Q: What does r2SCAN give for V₆FeSn (space group Pm3̄) (remark: With all its spins parallel, the crystal lies 6.2 meV per spin above this order in r2SCAN, which is far less than in the model. So its spins don't follow the model, and none of these values can be relied on)?
A: The mean spins within spheres (V) is 0.50 μB and the mean spins within spheres (Fe) is 2.27 μB.